Calculations on the (100) surface of Gd2S3-type Sc2O3 (Pnma) with DD-RSH-CAM, as a correction to r²SCAN yield a surface ionisation energy by DD-RSH-CAM of 8.31 eV and a surface electron affinity by DD-RSH-CAM of 3.41 eV.